Computed values

| Compound | Symmetry | Method | Remark | Result |
|---|---|---|---|---|
| CsWAsO6 | P3 | r2SCAN | - | magnetic moment per formula unit 0.00 μB |
| Co3 Hf1 | Pm-3m | PBE | - | magnetic moment 2.73 μB/formula unit |
| CoGe3 | Cmce | r2SCAN | - | magnetic moment per formula unit 0.00 μB |
| Ta2O3Cl3 | Amm2 | HSEsol | - | net magnetic moment 0.00 μB/formula unit |
| K3 O8 Os2 | C2/m | r2SCAN | the magnetic order is undecided | net moment 0.00 μB per formula unit |
| Be3 Hg1 Te4 | I-42m | r2SCAN+rVV10 | - | net magnetic moment 0.00 μB per formula unit |
| Hf4SiN3 | P63/mmc | r2SCAN | - | net magnetic moment per formula unit 0.00 μB |
| BaSi2 | P4332 | PBE | - | net moment per formula unit 0.00 μB |
| BaMgSi | P21/m | r2SCAN | - | magnetic moment per formula unit 0.00 μB |
| Sb4As2Te3 | P-3m1 | r2SCAN+rVV10 | - | magnetic moment 0.00 μB per formula unit |
| Nb3 O5 V1 | P2_1/m | r2SCAN+U | - | magnetic moment 0.00 μB/formula unit |
| Mn1 Sn4 | I4/mmm | r2SCAN+rVV10 | - | net moment per formula unit 3.44 μB |
| BaPd2Si2 | P4/nmm | r2SCAN | - | net magnetic moment per formula unit 0.00 μB |
| Ag4 Cr3 K2 O12 | Cmcm | r2SCAN+U | - | net magnetic moment per formula unit 0.00 μB |
| Ca2 O7 Os2 | Imm2 | r2SCAN | - | net moment 0.00 μB per formula unit |
| Cs1 Fe1 Na1 O3 | Cmcm | r2SCAN+U | - | net moment 0.00 μB per formula unit |
| lithium cobalt vanadate | Imma | r2SCAN | - | net moment 0.00 μB per formula unit |
| RbF | Pm-3m | r2SCAN+rVV10 | - | net magnetic moment 0.00 μB per formula unit |
| Be1 Si1 Zr1 | Pnma | r2SCAN | - | magnetic moment 0.00 μB/formula unit |
| CsCl-type ruthenium aluminide | - | r2SCAN | - | magnetic moment 0.00 μB per formula unit |
| Li1 Ni2 Sb3 Sc3 | Imm2 | r2SCAN | - | total spin moment 0.00 μB per formula unit |
| Hf1 Mn1 Ru2 | P4/mmm | r2SCAN | - | magnetic moment per formula unit 3.43 μB |
| CuSc15O24 | R-3 | r2SCAN | the magnetic order is undecided | magnetic moment 2.0 μB per formula unit |
| Ag2 Cr1 O2 | P-3m1 | r2SCAN | - | magnetic moment 2.8 μB/formula unit |